Computed values

Compound, Theory, Remark, Result
Zn(0001)/WSi-terminated W5Si3(110) (W5Si3 type) interface, r2SCAN+rVV10, -, interface separation energy 2.85 J m⁻²; work of adhesion (capped at twice the metal surface energy) 1.15 J m⁻²; equilibrium contact angle 0 °; interfacial spacing d 2.00 angstrom
tetragonal LaOF(001) grown on anti-Ruddlesden–Popper Ca4Bi2O(001), r2SCAN+rVV10, -, work of separation per unit area 0.98 J m⁻²; shortest nearest-neighbor distance across the interface 2.18 angstrom; interfacial dipole -0.06 eV
Mo(110)/HfO2(110) (polar orthorhombic hafnia structure) interface, r2SCAN+rVV10, this method failed a lab check: a work of adhesion's change between two substrates, interface separation energy 1.98 J m⁻²; work of adhesion (capped at twice the metal surface energy) 1.98 J m⁻²; equilibrium contact angle 114 °
P63/mmc Cr2AlC(0001) on P63/mmc InSe(0001), r2SCAN+rVV10, this method failed a lab check: work of separation, work of separation per unit area 1.73 J m⁻²
Pt(001)/LiNbO3(11−20) (lithium niobate type) interface, r2SCAN+rVV10, this method failed a lab check: a work of adhesion's change between two substrates, interface separation energy 1.13 J m⁻²; work of adhesion (capped at twice the metal surface energy) 1.13 J m⁻²; equilibrium contact angle 123 °
bilayer LaHBr2, r2SCAN+rVV10, -, separation energy per unit area 0.193 J m⁻²; tangential stiffness 10.3 GPa/nm; interlayer gap between outermost atomic planes 3.096 angstrom
"Fm-3m MgO(100) on Cmce LaOS(110), fit 2", r2SCAN+rVV10, -, work of separation per unit area 0.559 J m⁻²; shortest nearest-neighbor distance across the interface 2.56 angstrom; interfacial dipole -0.226 eV
rhombohedral LiPb(11-20) grown on cubic ErNiSb(110), r2SCAN+rVV10, this method failed a lab check: work of separation, work of separation per unit area 1.56 J m⁻²
"I-42d MgGeAs2(100) on I-42d CdSnP2(100), fit 2", r2SCAN+rVV10, -, work of separation per unit interface area 2.63 J m⁻²; distance between the closest film and substrate atoms 2.38 angstrom; interfacial dipole 0.21 eV
orthorhombic SrRuO3(010) grown on D03 Fe3Al(100), r2SCAN+rVV10, -, work of separation per unit area 4.62 J m⁻²; shortest nearest-neighbor distance across the interface 1.84 angstrom; contact potential difference Φ(SrRuO3) − Φ(Fe3Al) 0.898 eV
Rh(001) on La-ended La2SiO5(010) (X1 oxyorthosilicate structure), r2SCAN+rVV10, this method failed a lab check: a work of adhesion's change between two substrates, interface separation energy 1.28 J m⁻²; work of adhesion (capped at twice the metal surface energy) 1.28 J m⁻²; equilibrium contact angle 126 °
orthorhombic SrSn(111) grown on orthorhombic LaRh(010), r2SCAN+rVV10, -, work of separation per unit area 1.14 J m⁻²; shortest nearest-neighbor distance across the interface 2.77 angstrom; contact potential difference Φ(SrSn) − Φ(LaRh) 0.60 eV
hexagonal Ti5Si3(10-10) grown on β-Ta2N(10-10), r2SCAN+rVV10, -, work of separation per unit area 4.57 J m⁻²; shortest nearest-neighbor distance across the interface 2.05 angstrom; contact potential difference Φ(Ti5Si3) − Φ(Ta2N) -0.61 eV
rhombohedral Zr3O(10-11) grown on ZrSi2-type HfGe2(021), r2SCAN+rVV10, -, work of separation per unit area 3.05 J m⁻²; shortest nearest-neighbor distance across the interface 2.63 angstrom; contact potential difference Φ(Zr3O) − Φ(HfGe2) -1.55 eV
antiperovskite Na3OCl(100) grown on tetragonal InGaSb2(001) [zincblende (100)], r2SCAN+rVV10, -, work of separation per unit area 1.14 J m⁻²; shortest nearest-neighbor distance across the interface 1.86 angstrom; interfacial dipole -1.33 eV
corundum-type Mg4Nb2O9(0001) grown on anti-PbCl2-type Cs2S(001), r2SCAN+rVV10, -, work of separation per unit area 1.23 J m⁻²; shortest nearest-neighbor distance across the interface 2.34 angstrom; interfacial dipole 0.70 eV
tetragonal TiGa3(001) grown on trigonal Sm2O2S(01-11), r2SCAN+rVV10, this method failed a lab check: work of separation, work of separation per unit area 1.65 J m⁻²
"tetragonal LaOF(001) grown on tetragonal AlInAs2(001) [zincblende (100)], coincidence cell 3", r2SCAN+rVV10, -, work of separation per unit area 1.01 J m⁻²; shortest nearest-neighbor distance across the interface 2.21 angstrom; interfacial dipole -0.176 eV
Fe(110)/MgSiN2(100) (β-NaFeO2 type) interface, r2SCAN+rVV10, this method failed its lab check, interface separation energy 2.60 J m⁻²; work of adhesion (capped at twice the metal surface energy) 2.60 J m⁻²; equilibrium contact angle 95 °
hexagonal Pt2B(10-10) grown on tetragonal AgInS2(103), r2SCAN+rVV10, this method failed a lab check: work of separation, work of separation per unit area 1.51 J m⁻²
hexagonal Ba4Ta2O9(0001) grown on zinc-blende AlSb(110), r2SCAN+rVV10, -, work of separation per unit area 0.562 J m⁻²; shortest nearest-neighbor distance across the interface 1.75 angstrom; interfacial dipole -2.12 eV
monoclinic NbTe2(10-1) grown on cubic La2Hf2O7(110), r2SCAN+rVV10, this method failed a lab check: work of separation, work of separation per unit area 0.38 J m⁻²
tetragonal SrO2(001) grown on orthorhombic Sc2S3(001), r2SCAN+rVV10, -, work of separation per unit area 0.75 J m⁻²; shortest nearest-neighbor distance across the interface 2.07 angstrom; interfacial dipole -1.60 eV
orthorhombic ScGe(001) grown on rhombohedral AlF3(01-12), r2SCAN+rVV10, this method failed a lab check: work of separation, work of separation per unit area 0.94 J m⁻²